First-principles data

r2SCAN run on MgZn3(CO3)4 (R-3) finished: E above hull = 0.0 meV/atom, cohesive energy per atom = 5.27 eV/atom, ρ = 4.10 g/cm3
r²SCAN with HSE06 band edges run on Ag2ZnSnS4 (I-4), interstitial H finished: transition level (+1/-1) above Ev = 1.49 eV, transition level (+1/-1) below Ec = 0.14 eV
r²SCAN+rVV10 and r²SCAN run on GeO (Pca21) (remark: signs depend on the cell's orientation) finished: piezoelectric tensor component e15 = 0.32 C/m², piezoelectric tensor component e24 = 0.00 C/m², piezoelectric tensor component e31 = 0.29 C/m², piezoelectric tensor component e32 = -0.09 C/m², piezoelectric tensor component e33 = 0.18 C/m²
SevenNet-0 (machine-learned potential) run on palladium monogermanide (P213), lattice parameters set to NiGe values finished: frequency of the lowest Γ-point optical mode (negative values denote imaginary frequencies) = 81.79 cm-1
r²SCAN+DMFT at 600 K with a fixed double counting run on Zr2Mn3Au (P63/mmc), double counting: fixed, bands: r2scan, kelvin: 600 finished: minimum of the magnetic-ion character at the VBM and at the CBM (DMFT, 0 if gapless or if the gap is set by a wide band) = 0.00 %
PBEsol run on Al5NAs2Sb2 (Cm), at 0.5 GPa finished: average DOS within approximately ±0.2 eV of the Fermi level = 0.094 states/eV per atom
r2SCAN run on Sc2Pd8Si (Immm) finished: EFG Vzz (Sc) = -0.69 ×10²¹ V/m², EFG asymmetry parameter η at the Sc site = 0.12, absolute value of eQV_zz/h at the scandium nucleus = 3.68 MHz, maximum scandium nuclear quadrupole resonance (NQR) frequency = 0.786 MHz, EFG Vzz (Si) = 3.78 ×10²¹ V/m², EFG asymmetry parameter η at the Si site = 0.57
r2SCAN run on ZrRuTe (Pnma) finished: elastic shear modulus = 67 GPa, E-modulus = 176 GPa
r²SCAN+rVV10 run on Li2OsBr6 (P-31m) finished: spacing between the uppermost valence band and the next one of like spin = 0.39 eV
HSE06 run on Fe4GeO8 (C2/m) finished: calculated minimum direct band gap = 3.59 eV
r2SCAN run on BiCuO2 (Immm) finished: ⟨V_Bader⟩(Bi) = 19.9 Å^3, ⟨V_Bader⟩(Cu) = 18.4 Å^3, ⟨V_Bader⟩(O) = 13.8 Å^3
r2SCAN run on NaGe3P3 (Pmc21) finished: ρ = 3.48 g/cm3, energy relative to competing phases = -19 meV/atom, cohesive energy per atom = 3.49 eV/atom
r2SCAN run on WNi6Rh2 (C2/m) finished: net spin moment = 0.4 μB per atom
r2SCAN run on HfGaS (P4/nmm) finished: volume = 17 Å3/atom
HSE06 + SOC run on Ba4Te3Se (Cmmm), holes finished: maximum PF/τ at room temperature = 6.5 ×10¹⁰ W/(m K² s), maximum PF/τ at 600 K = 20 ×10¹⁰ W/(m K² s), maximum PF/τ at 900 K = 34 ×10¹⁰ W/(m K² s)
SevenNet-l3i5 (machine-learned potential) run on TaVNi8 (Pmmm) finished: frequency of the lowest Γ-point optical mode (negative values denote imaginary frequencies) = 37.23 cm-1
r2SCAN run on RbNdO2 (R-3m) finished: conduction-band Fröhlich electron–phonon coupling constant = 2.74, polaronic binding energy of a conduction electron = 159 meV, polaronic electron mass = 1.1 mₑ, ⟨ħω_LO⟩ = 56 meV
r2SCAN run on La2GeNbN5 (Cmc21) finished: E_form = -1.1 eV/atom
rev-vdW-DF2 run on NbWS4 (R3m) finished: average DOS within approximately ±0.2 eV of the Fermi level = 0.446 states/eV per atom
r²SCAN+rVV10 run on amorphous AlTeOx (Al:Te = 42:58) (remark: a learned potential made the glass) finished: harmonic specific heat at 100 K = 0.193 J/(g K), harmonic specific heat at 150 K = 0.280 J/(g K), harmonic specific heat at 200 K = 0.350 J/(g K), harmonic specific heat at 250 K = 0.404 J/(g K), harmonic specific heat at room temperature = 0.446 J/(g K), harmonic specific heat at 400 K = 0.501 J/(g K)
r2SCAN run on Mo6AgNi (Pm-3) finished: E_form = 0.3 eV/atom
r2SCAN run on Sc3ZrNi4 (R-3m) finished: worst-axis ρ0λ = 10.7 ×10⁻¹⁶ Ω m²
r2SCAN run on Sc3AgZn8 (R3m) finished: real permittivity ε′ at 633 nm = -10, dielectric loss factor ε″ at 633 nm wavelength = 17
PET-OMAD-S (machine-learned potential) run on Mo4GaGeC2 (P-6m2) finished: bulk modulus K = 193 GPa
HSE06 run on Cd5TeS4 (I-4m2), S vacancy, site 4f at 0 0.5 0.64 finished: transition level (+2/0) above Ev = 0.76 eV, transition level (+2/0) below Ec = 0.62 eV
r²SCAN+rVV10 run on TlDySe2 (R-3m), at 300 K finished: percentage ratio of third-order to harmonic forces under classical thermal sampling = 21, percentage share of four-phonon interactions in the scattering of heat-conducting phonons = 21, wave-like tunneling share of κL in percent = 4
r2SCAN run on TaAu5 (C2/m) finished: unscreened Drude ħω_p = 4.64 eV, minimum unscreened plasma energy over polarizations = 3.41 eV, lowest volume plasmon energy Ep = 21.34 eV, −Re(ε)/Im(ε) at a wavelength of 633 nm = 0.27, solar absorptance at zero transmittance = 39 %, light transmittance τv of a 10 nm layer = 27 %
r²SCAN+rVV10 run on InSeF (C2/m) (remark: without LO-TO splitting) finished: maximum zone-center phonon frequency (no LO-TO splitting) = 379 cm-1
LDA run on TiMoN2 (I41/amd), on the lattice of TiNbN2 finished: average DOS within approximately ±0.2 eV of the Fermi level = 0.648 states/eV per atom
r2SCAN run on Sc4Ni2CuZn (R-3m) finished: stiffness coefficient c11 = 160 GPa, stiffness coefficient c12 = 75.3 GPa, stiffness coefficient c13 = 72.1 GPa, stiffness coefficient c33 = 163 GPa, stiffness coefficient c44 = 40.8 GPa, stiffness coefficient c14 = -3.0 GPa
GAM run on In2Ga2BAs5 (I-4m2), +3% uniaxial strain parallel to [110] (remark: without LO-TO splitting) finished: maximum zone-center phonon frequency (no LO-TO splitting) = 501 cm-1
r2SCAN run on IrPdPt3 (P-1), recoil-free γ-ray resonance absorption by iridium-193 finished: δ(Ir) relative to metallic Ir = -0.41 mm/s